Calculated properties

| crystal | space group | theory | result |
|---|---|---|---|
| Li3Mg2IrO6 | C2/m | r2SCAN | electron mass (along a) 2.0 m_e; electron mass (along b) 2.0 m_e |
| K2GaSbBr6 | R3, #146 | r2SCAN+rVV10 | electron mass (in the ab plane) 0.54 m_e; electron mass (along c) 0.53 m_e |
| Cs2WBr4F2 | C2/m, #12 | r2SCAN+U+rVV10 | electron mass (along a) 12 m_e; electron mass (along b) 30 m_e |
| MnHf(AsO4)2 | I-4m2, #119 | r2SCAN+U | electron mass (in the ab plane) 0.47 m_e; electron mass (along c) 0.40 m_e |